First-principles data

* Ni8PdPt3Ir4O32 (Pmm2), (010) surface, slab: large: RPBE ΔE_H (RPBE) -1.87 eV
* Zr5Ti4Ir4 (I4/m, No. 87): r2SCAN meta-GGA closest Ti–Ir contact distance 2.56 Å, closest Zr–Ir contact distance 2.70 Å
* LaOS (Cmce, No. 64): DD-r²SCANH with spin-orbit coupling bandgap difference (lowest direct − fundamental, DD-r2SCANH) 0.58 eV
* In6PSb5 (Pmm2): DFT (PBEsol) heat of formation -0.08 eV/atom